KY2Ti2O5S2 (P4/mmm) by r²SCAN => cell volume V (12 atoms) 204.1 Å³
BaTiO3 (I4cm) by r²SCAN => unit cell volume (40 atoms) 519.6 Å³, volume per atom 12.99 Å³
TiNb2Mo (Fm-3m) by PET-OMAD-S (machine-learned potential) => volume of the unit cell 263.2 Å³, number of formula units Z 4, volume per atom 16.45 Å³
ordered Cs0.8K0.2I (I4/mmm) by r²SCAN+rVV10 => unit cell volume (20 atoms) 1083 Å³
AgHSe (Aem2) by rVV10 => unit cell volume (Z = 4) 248.5 Å³
MoMn2FeB (Cmcm) by r²SCAN => cell volume V 241.0 Å³, number of formula units Z 4
CaRu2GeAs (I4mm) by GGA-PBEsol => unit-cell volume 176.8 Å³, number of atoms in the cell 10
YRhC (P42/mmc) by r²SCAN+rVV10 => volume of the unit cell 97.76 Å³, number of atoms in the cell 6
MnCo2In (Fm-3m) by GGA-PBEsol => unit-cell volume 204.2 Å³, number of formula units Z 4, volume per atom 12.76 Å³
In5N2AsSb2 (Cm) by GGA-PBEsol => unit cell volume 483.2 Å³, number of atoms in the cell 20
ZnZrF6 (Fm-3m) by MACE-MPA-0 (machine-learned potential) => unit cell volume 549.2 Å³, number of formula units Z 4, volume per atom 17.16 Å³
Cd2Zn2TeS3 (Cm) by GGA-PBEsol => volume of the unit cell 381.8 Å³, number of formula units Z 2
Sr2PrSbO6 (Fm-3m) by SevenNet-l3i5 (machine-learned potential) => cell volume (40 atoms) 636.7 Å³
Na3GeTe3 (P21/c) by HSE => cell volume V 905.2 Å³, number of atoms in the cell 28
Cu2Mn3F10 (P-1) by r²SCAN+U => unit cell volume 187.7 Å³, number of atoms in the cell 15
Rb2Np3RuO12 (P-1) by r²SCAN+U => cell volume (18 atoms) 314.3 Å³
GaAl7Sb4As4 (Pmm2) by GGA-PBEsol => volume of the conventional unit cell 415.3 Å³, number of atoms in the cell 16
Pt8Al (I4/mmm) by GGA-PBEsol => cell volume V (Z = 2) 268.1 Å³
alumotantite (AlTaO4) by PET-MAD-S 1.6 (machine-learned potential) => cell volume 240.5 Å³, number of atoms in the cell 24
Mg2Hg2S3Se (R3m) by GGA-PBEsol => conventional cell volume (hexagonal axes) 595.0 Å³, number of formula units Z 3, volume per atom 24.79 Å³
TlBiTeSe (C2/m) by MACE-MPA-0 (machine-learned potential) => conventional cell volume 537.8 Å³, number of formula units Z 4
Cu2MgSiTeSe3 (Pmn21) by r²SCAN+rVV10 => unit cell volume 367.8 Å³, number of formula units Z 2
BiGeTe3 (P-31m) by r²SCAN+rVV10 => cell volume V (10 atoms) 340.4 Å³
PbSnZn2Te4 (P3m1) by GGA-PBEsol => volume of the unit cell 277.6 Å³, number of formula units Z 1, volume per atom 34.70 Å³
Nb2SnC MAX phase by RPBE => unit cell volume (8 atoms) 130.5 Å³, volume per atom 16.31 Å³
Cs4Ag2CuAuTe4 (Imm2) by r²SCAN => unit-cell volume 878.0 Å³, number of formula units Z 2
Ge5C3 (P-43m) by GGA-PBEsol => unit cell volume (Z = 1) 115.5 Å³, volume per atom 14.43 Å³
RbCs2NbO4 (I-42m) by SevenNet-0 (machine-learned potential) => cell volume 441.3 Å³, number of formula units Z 2
Na2AuNbO4 (P-6m2) by GGA-PBE => volume of the conventional unit cell (Z = 1) 123.7 Å³
BiHg4GaS4 (F-43m) by r²SCAN+rVV10 => unit cell volume (40 atoms) 1392 Å³
Ti2Al (P-62m) by HSE => unit-cell volume 99.43 Å³, number of formula units Z 2, volume per atom 16.57 Å³
Ba2P2S6 (R-3m) by r²SCAN+rVV10 => cell volume (hexagonal axes, 30 atoms) 742.8 Å³